Crystal, Space group, Case, Functional, Remark, Result, experiment
VFe₄Co, "P4/mmm, tetragonal", (210) slab, DFT-r2SCAN, -, surface energy 2.80 J/m2, -
LiAcPuO5, C2/c, -, DFT-r2SCAN, -, mean electron effective mass 8.50 m_e, -
GaNbO4, C2/m, interstitial H, r²SCAN with HSE06 band edges, further charges may be stable, transition level above valence band (+1/-1) 4.22 eV; transition level below conduction band (+1/-1) 0.90 eV, -
scheelite-type SrCrO₄, -, -, DFT-r2SCAN, -, electronic permittivity 3.56; ionic permittivity 7.14; refractive index 1.89; birefringence 0.017; reflectance below the gap 0.095; electronic polarisability 9.13 Å³ per formula unit, SrCrO4 (P21/c): refractive index 2.01
LuInCl₆, "C2/c, monoclinic", -, HSE06+D3, -, volume 28.8 Å³/atom, -
perovskite SrBiO₃, -, -, DFT-r2SCAN, -, thermal expansion at 300 K (a) 15.4 ppm/K; thermal expansion at 300 K (b) 3.8 ppm/K; thermal expansion at 300 K (c) 16.9 ppm/K, -
Ag2CdSiO4, I-4, holes, r²SCAN+SOC, "The undoped crystal's own electrons and holes change the coefficient by 10 μV/K or more up to 10¹⁸ per cm³ at 300 K, up to 10¹⁹ at 600 K and up to 10²⁰ at 900 K, and the second set's often at heavier doping and lower temperature too. Those values, of which some even have their sign reversed, hang on the gap, and on giving electrons and holes the same relaxation time. r2SCAN usually makes a gap too narrow. HSE06 gives these bands a gap of 1.24 eV", Seebeck coefficient at 600 K (doping 1e+18 per cm³) -142 μV/K; Seebeck coefficient at 600 K (doping 1e+19 per cm³) 123 μV/K; Seebeck coefficient at 600 K (doping 1e+20 per cm³) 233 μV/K; Seebeck coefficient at 600 K (doping 1e+21 per cm³) 87 μV/K, -
Sr₂LaTaO₆, "R3̄, rhombohedral", lattice fixed to that of Ba₂LaTaO₆, MACE-MPA-0 (machine-learned potential), -, elastic constant C44 43.80 GPa; Poisson's ratio (Hill average) 0.269; longitudinal speed of sound in a polycrystal 5.108 km/s; transverse speed of sound in a polycrystal 2.873 km/s; elastic Debye temperature 373.0 K, -
Mg₂PdZn, "Cmcm, orthorhombic", -, DFT-r2SCAN, -, quadrupole coupling size (Pd) 54.0 MHz; highest NQR line (Pd) 15.2 MHz; field gradient Vzz (Zn) -8.10 ×10²¹ V/m²; field gradient's asymmetry (Zn) 0.64; quadrupole coupling size (Zn) 23.9 MHz; highest NQR line (Zn) 6.71 MHz, -
Zn₃SnS₂F₆, "P3̄m1, trigonal", -, DFT-r2SCAN, -, "electrons per atom (filled shells, S 3p) 5.1; band centre from the valence band top (filled shells, S 3p) -0.93 eV; electrons per atom (filled shells, F 2p) 5.7; band centre from the valence band top (filled shells, F 2p) -3.55 eV", -
Mg₂SiS₄, "I4̄2m, tetragonal", -, DFT-r2SCAN, -, bulk modulus 39 GPa, -
NaPtPb2, Cmcm, -, r²SCAN-L, -, density 10.27 g/cm³; states at Fermi level 0.37 per eV per atom, -